When Gd2PtBr2 (space group R-3m) is calculated with r²SCAN+rVV10, the energy above the convex hull is 27 meV atom⁻¹, the cohesive energy of the solid is 5.19 eV atom⁻¹, the electronic DOS g(EF) is 0.28 per eV per atom, the unrenormalised electronic heat capacity coefficient is 3.30 mJ/(mol K²), the density ρ is 7.87 g/cm³ and the formation energy with SOC is -1.641 eV atom⁻¹.
We ran r2SCAN meta-GGA on Ba2EuUO6 (space group P21/c) and found that its energy above the convex hull is 0.0 meV atom⁻¹, its cohesive energy of the solid is 6.27 eV atom⁻¹, its electronic DOS g(EF) is 1.07 per eV per atom, its unrenormalised electronic heat capacity coefficient is 25.1 mJ/(mol K²), its density ρ is 7.43 g/cm³ and its formation energy with SOC is -3.421 eV atom⁻¹.
When V3Se2 (space group I4/mmm) is calculated with PBEsol+DMFT, the Sommerfeld coefficient is 9.095 mJ/(mol K²).
When gamma-Ti3O5 (space group C2/c) (-3.6% uniaxial deformation along [100], cell otherwise fixed) is calculated with PBEsol+DMFT, the Sommerfeld coefficient is 12.328 mJ/(mol K²).
We ran r2SCAN meta-GGA on Y3AuZn8 (space group R3m) and found that its energy above the convex hull is 111 meV atom⁻¹, its cohesive energy of the solid is 2.66 eV atom⁻¹, its electronic DOS g(EF) is 0.43 per eV per atom, its unrenormalised electronic heat capacity coefficient is 12.2 mJ/(mol K²), its density ρ is 7.64 g/cm³ and its formation energy with SOC is -0.368 eV atom⁻¹.
We ran r2SCAN meta-GGA on Ag3InBr2F6 (space group C2/m) and found that its energy above the convex hull is 56 meV atom⁻¹, its cohesive energy of the solid is 3.08 eV atom⁻¹, its electronic DOS g(EF) is 0.34 per eV per atom, its unrenormalised electronic heat capacity coefficient is 9.5 mJ/(mol K²) and its density ρ is 5.54 g/cm³.
We ran r2SCAN meta-GGA on Ca4N2S (space group Cmcm) and found that its Cv(50 K) is 23.8 J/(mol K), its Cv(100 K) is 76.3 J/(mol K), its Cv(200 K) is 133.0 J/(mol K), its Cv(298 K) is 153.3 J/(mol K), its Cv(600 K) is 168.7 J/(mol K) and its Cv(1000 K) is 172.2 J/(mol K).
We ran r2SCAN meta-GGA on Ti2Be17 (space group R-3m) and found that its energy above the convex hull is 0.0 meV atom⁻¹, its cohesive energy of the solid is 4.10 eV atom⁻¹, its electronic DOS g(EF) is 0.19 per eV per atom, its unrenormalised electronic heat capacity coefficient is 8.6 mJ/(mol K²) and its density ρ is 2.48 g/cm³. As measured, it has a density of 2.46 g/cm³ (rhombohedral, X-ray density).